According to PET-OMAD-S (machine-learned potential), CdZn5Te2SSe3 [Cm] has a unit-cell volume (Z = 2) of 589.2 Å³. At the PBEsol level, HfGe2SiO8 [Pm] shows a unit-cell volume (Z = 1) of 117.0 Å³ and a volume per atom of 9.749 Å³. At the PBE+D3(BJ) level, HfPtSe4 [P2/m] shows a unit-cell volume of 134.4 Å³ and a number of atoms in the cell of 6. At the PBEsol level, L12 Fe3Pt shows a unit-cell volume of 49.74 Å³ and a number of formula units Z of 1.